Within PET-OMat-S (machine-learned potential), monoclinic Pt2Ni2GeSi3 (Pm, No. 6) is found to have a unit-cell volume of 113.7 Å³ and a number of atoms in the cell of 8. monoclinic In2GaAlO6 (Cm, No. 8) was studied in PBE, where its unit-cell volume equals 235.4 Å³ and its number of atoms in the cell equals 20. monoclinic Li2FeGaO4 (P2/m, No. 10) was studied in r²SCAN, where its unit-cell volume (8 atoms) equals 71.60 Å³ and its volume per atom equals 8.950 Å³. MnZnSn2O6 (R3) was studied in rigid-ion Morse (force field), where its unit-cell volume (hexagonal axes, Z = 3) equals 350.2 Å³ and its volume per atom equals 11.67 Å³. Within LDA, monoclinic PdTa2N3Br3 (Cm, No. 8) is found to have a unit-cell volume (18 atoms) of 311.1 Å³ and a volume per atom of 17.28 Å³. Within r2SCAN+rVV10, tetragonal Sr4Fe2Te4I5 (I4/m, No. 87) is found to have a unit-cell volume (Z = 2) of 1054 Å³. trigonal ZrRu3Al2 (P-3m1, No. 164) was studied in SCAN, where its unit-cell volume equals 174.0 Å³ and its number of atoms in the cell equals 12. Ga5P4As (R3m) was studied in PET-MAD-S 1.6 (machine-learned potential), where its unit-cell volume (hexagonal axes) equals 621.4 Å³, its number of formula units Z equals 3 and its volume per atom equals 20.71 Å³. monoclinic LiCu2As2 (C2/m, No. 12) was studied in r²SCAN, where its unit-cell volume (Z = 2) equals 164.0 Å³ and its volume per atom equals 16.40 Å³. Within r²SCAN, monoclinic TaNb4N5 (Cm, No. 8) is found to have a unit-cell volume of 217.1 Å³ and a number of formula units Z of 2. Within r²SCAN, rhombohedral InGa4P3Sb2 (R3m, No. 160) is found to have a unit-cell volume (hexagonal axes) of 741.1 Å³ and a number of atoms in the cell of 30. Within optB88-vdW, trigonal SrGe2Se3 (P-3m1, No. 164) is found to have a unit-cell volume (6 atoms) of 156.6 Å³ and a volume per atom of 26.10 Å³. tetragonal Zr2Ni9In (P4/mmm, No. 123) was studied in r²SCAN, where its unit-cell volume equals 152.8 Å³ and its number of formula units Z equals 1. Within HSE06, tetragonal Zr2PdAs3 (P-4m2, No. 115) is found to have a unit-cell volume (6 atoms) of 112.1 Å³ and a volume per atom of 18.68 Å³. Within LDA, orthorhombic MgCd3Te2Se2 (Cmm2, No. 35) is found to have a unit-cell volume of 470.8 Å³ and a number of formula units Z of 2. Within r²SCAN, Zr3Co2Zn (P4/mmm) is found to have a unit-cell volume of 103.0 Å³ and a number of atoms in the cell of 6. RbBiO2 (C2/c) was studied in r²SCAN, where its unit-cell volume equals 344.6 Å³ and its number of atoms in the cell equals 16. tetragonal MgMn4Se5 (I-4, No. 82) was studied in HSE06, where its unit-cell volume (Z = 2) equals 518.8 Å³. Within r2SCAN+rVV10, Ba4Bi2I (I-42d) is found to have a unit-cell volume of 1184 Å³ and a number of formula units Z of 4. trigonal Ba3In2SnBi6 (P-3m1, No. 164) was studied in r2SCAN+rVV10, where its unit-cell volume (12 atoms) equals 438.6 Å³ and its volume per atom equals 36.55 Å³. LuScTa2N4O2 (Fmm2) was studied in PBEsol, where its unit-cell volume equals 470.6 Å³ and its number of atoms in the cell equals 40. monoclinic AgAlS2 (C2, No. 5) was studied in PBEsol, where its unit-cell volume (16 atoms) equals 338.4 Å³. Within PBEsol+D3(BJ), tetragonal CdIn2Te4 (I4/m, No. 87) is found to have a unit-cell volume (14 atoms) of 432.5 Å³. tetragonal Hf3ScTi4Sb4 (I4mm, No. 107) was studied in r²SCAN, where its unit-cell volume (24 atoms) equals 485.2 Å³ and its volume per atom equals 20.22 Å³.